K3CuF7 (P4/mbm) | r2SCAN | magnetisation 0.007 T
NpPu2F8 (C2/m) | r2SCAN+U | magnetic moment 1.36 μB per atom
FePt$_4$Pd (P4/mmm), magnetic configuration: parallel | PBEsol | lattice constant a 2.722 Å | lattice constant c 11.63 Å | density 18.15 g/cm³ | mean distance to the nearest neighbour 2.674 Å
TaNb$_2$O$_6$ (P4$_2$/mnm) | PBEsol+DMFT at 600 K, paramagnetic | mass enhancement by DMFT 1.28 | electronic heat capacity coefficient γ by DMFT, per formula unit 8.9 mJ/(mol K²) | largest instantaneous local moment along one axis by DMFT 1.44 μB | paramagnet's largest lasting local moment along one axis by DMFT 0.21 μB | paramagnet's gap by DMFT 0.0 eV
TaGe2 on BP(001) | r2SCAN | interface energy 1.73 J/m²
Ga2GeO5 (Pnnm) | r2SCAN | electrons per atom (filled shells, Ga 4s) 0.5 | band centre from the valence band top (filled shells, Ga 4s) -5.79 eV | electrons per atom (filled shells, Ga 4p) 0.7 | band centre from the valence band top (filled shells, Ga 4p) -3.53 eV | electrons per atom (filled shells, Ge 4s) 0.6 | band centre from the valence band top (filled shells, Ge 4s) -7.27 eV
cuprite cuprous oxide, interstitial H atom (H$_{\mathrm{i}}$) | HSE06 | net spin moment (charge +1) 0 μB | net spin moment (charge 0) 1 μB
Cd$_3$ZnO$_4$ (Pmn2$_1$), Li-for-Zn substitution (Li$_{\mathrm{Zn}}$) | DD-RSH-CAM | transition level above valence band (+1/-1) 0.93 eV | transition level below conduction band (+1/-1) 0.98 eV